Computed values

r2SCAN with HSE06 band edges gives a vacancy on the Al sublattice in monoclinic aluminum orthoniobate (C2/m) (remark: further charges may be stable) an emission width at 300 K (electron capture at charge -2) of 0.70 eV.
a fit to the RPA's screening (on r2SCAN's bands) gives Ca2PbSi3O9 (P-1) an inverse range of the screening of 1.38 Å⁻¹.